Simulation summary

formula, symmetry, functional, mean Bader effective charge Q_B of Sr [e], mean Bader effective charge Q_B of Al [e], mean Bader effective charge Q_B of Te [e]
Al₂SrTe₄, "I422, No. 97", r2SCAN+rVV10, 1.53, 2.00, -1.38